Task: estimate the r²SCAN+rVV10 result for C7H17EuO11 (#2).
Answer: width of the fully spin-polarized energy window below the VBM 0.15 eV and width of the fully spin-polarized energy window above the CBM 3.86 eV

Q: What does r²SCAN+U+rVV10 give for FeTa2F12 (P-1)?
A: The width of the fully spin-polarized energy window below the VBM is 2.08 eV and the width of the fully spin-polarized energy window above the CBM is 0.11 eV.

Task: estimate the r²SCAN+U+rVV10 result for Rb2CuMnCl5 (#36).
Answer: width of the fully spin-polarized energy window below the VBM 0.00 eV and width of the fully spin-polarized energy window above the CBM 0.05 eV

Q: What does r2SCAN meta-GGA give for Ba3CdRuO6 (#167)?
A: The width of the fully spin-polarized energy window below the VBM is 0.55 eV and the width of the fully spin-polarized energy window above the CBM is 1.49 eV.

Task: estimate the r²SCAN+U result for LiAgPuCl6 (#163).
Answer: width of the fully spin-polarized energy window below the VBM 0.00 eV and width of the fully spin-polarized energy window above the CBM 1.14 eV

Task: estimate the r²SCAN+U result for Dy2CuB8O16 (#14).
Answer: width of the fully spin-polarized energy window below the VBM 0.10 eV and width of the fully spin-polarized energy window above the CBM 2.74 eV

Q: What does r²SCAN+U give for Ni2Mn3Sb(PO4)6 (#1)?
A: The width of the fully spin-polarized energy window below the VBM is 0.36 eV and the width of the fully spin-polarized energy window above the CBM is 0.03 eV.

Q: What does r²SCAN+rVV10 give for Eu(NO3)3 (#14)?
A: The width of the fully spin-polarized energy window below the VBM is 0.32 eV and the width of the fully spin-polarized energy window above the CBM is 3.25 eV.

Q: What does r²SCAN+rVV10 give for Ra2AmS6 (#137)?
A: The width of the fully spin-polarized energy window below the VBM is 0.16 eV and the width of the fully spin-polarized energy window above the CBM is 1.37 eV.

Task: estimate the r²SCAN+rVV10 result for C30H24Mo4N6Ni2O14 (#2).
Answer: width of the fully spin-polarized energy window below the VBM 0.32 eV and width of the fully spin-polarized energy window above the CBM 0.02 eV

Task: estimate the r²SCAN+U result for Ni15Ti4O24 (#164).
Answer: width of the fully spin-polarized energy window below the VBM 0.27 eV and width of the fully spin-polarized energy window above the CBM 0.02 eV

Q: What does r2SCAN meta-GGA give for EuSi2O2N2 (#1)?
A: The width of the fully spin-polarized energy window below the VBM is 3.88 eV and the width of the fully spin-polarized energy window above the CBM is 0.43 eV.

Task: estimate the r²SCAN+rVV10 result for C18H20CuN2O4 (#2).
Answer: width of the fully spin-polarized energy window below the VBM 0.08 eV and width of the fully spin-polarized energy window above the CBM 0.93 eV

Task: estimate the r²SCAN+U result for Li3Co3(PO4)4 (#1).
Answer: width of the fully spin-polarized energy window below the VBM 0.03 eV and width of the fully spin-polarized energy window above the CBM 0.38 eV